Calculated properties

1. trigonal SrMnSeO₆ [P312, #149]: PBEsol electron band mass 0.79 m_e
2. trigonal Zn₃P₂S₈ [P3̄m1, #164]: r2SCAN shifted to the HSE06 gap energy at which direct absorption first reaches 1 per micrometre 3.49 eV, calculated offset of the absorption onset above the band gap 0.54 eV, energy at which direct absorption first reaches 10 per micrometre 4.05 eV, direct-transition absorption coefficient α(589 nm) 0.00 per μm, limiting efficiency of a 0.5-micrometre-thick solar cell based on the direct absorption spectrum 1.3 %
3. Al₀.₅₂B₀.₄₈OxNy glass (N/(N+O) = 0.49): r2SCAN+rVV10 (remark: a learned potential made the glass) average Al Born effective charge Z* 2.75 e, average B Born effective charge Z* 2.05 e, average N Born effective charge Z* -2.14 e, average O Born effective charge Z* -1.87 e
4. tetragonal Mg₄IrGa [I4/mcm, #140]: r2SCAN interband contribution to ε2 at 3 eV 10, interband contribution to ε2 at 5 eV 4.3